crystal	space group	functional	remark	p-type Fermi-level pinning energy relative to the valence band maximum [eV]	n-type doping limit below the CBM [eV]
Ga4TiO8	C2/m, monoclinic	r²SCAN with HSE06 band edges	only lower bounds	2.19	0.28